{"compound": "vanadium antimonate", "space_group": "I4₁md", "system": "start: HSE06", "method": "G0W0@HSE06", "bandgap from single-shot GW on top of HSE06 [eV]": 2.16, "minimum direct quasiparticle gap within a single spin channel (G_0W_0, HSE06 starting point) [eV]": 2.77, "splitting between majority- and minority-spin conduction band edges in HSE06-based G0W0 [eV]": 0.27, "valence band edge spin splitting (HSE06+G0W0) [eV]": 2.14}